DFT results

Compound & Symmetry & observed & Functional & Result \\
\hline
C44H30N4 & P-1 & - & HSE & theoretical min. direct gap 1.99 eV; theoretical E$_g$ (with SOC) 1.97 eV \\
Rb2KCeBr6 & P21/c & - & HSE & theoretical min. direct gap 4.85 eV \\
cubic InGa$_3$Sb$_4$ & P-43m & Ga0.75In0.25Sb (alloy, F-43m): band gap = 0.5 eV (polycrystal, 300 K, electrical and optical) & GW (G0W0 from HSE06) & theoretical min. direct gap 0.61 eV; quasiparticle weight at the valence band maximum 0.77; quasiparticle weight at the conduction band minimum 0.78 \\
monoclinic Zn$_2$V$_3$O$_8$ & C2/m & - & r2SCAN+U & theoretical min. direct gap 1.09 eV \\
trigonal BaCa$_2$Sb$_2$ & P-3m1 & - & HSE & theoretical min. direct gap 2.15 eV \\
Rb2N2F & C2/m & - & HSE & theoretical min. direct gap 1.64 eV \\
tetragonal Cs$_2$IF & P4/nmm & - & HSE & theoretical min. direct gap 5.07 eV \\
rhombohedral K$_2$TlRh$_3$F$_{12}$ & R-3m & - & r²SCAN & theoretical min. direct gap 1.37 eV; theoretical E$_g$ (with SOC) 1.30 eV \\
AlCrUO6 & P-31c & - & HSE & theoretical min. direct gap 2.64 eV; theoretical E$_g$ (with SOC) 2.48 eV \\
monoclinic Cm$_5$Nb$_2$O$_{12}$ & C2/m & - & HSE & theoretical min. direct gap 1.81 eV \\
orthorhombic K$_2$RhBr$_5$ & Cmcm & - & HSE & theoretical min. direct gap 1.96 eV; theoretical E$_g$ (with SOC) 1.84 eV \\
triclinic CoRe$_2$O$_8$·4H$_2$O & P-1 & - & HSE & theoretical min. direct gap 3.94 eV; theoretical E$_g$ (with SOC) 3.91 eV \\
SrGe2O5 & Cmce & - & HSE & theoretical min. direct gap 4.12 eV; theoretical E$_g$ (with SOC) 4.12 eV \\
PuZrN2Te & P21/m & - & HSE & theoretical min. direct gap 0.34 eV \\
Zn2Ge2AsP3 & C2 & - & HSE & theoretical min. direct gap 1.94 eV; density ρ 4.44 g/cm³; ΔE vs. competing phases 4 meV/atom \\
tetragonal K$_2$UO$_4$ (potassium uranate) & I4/mmm & - & HSE & theoretical min. direct gap 4.09 eV; theoretical E$_g$ (with SOC) 3.20 eV; theoretical direct gap E$_g$,dir with spin-orbit coupling included 3.67 eV \\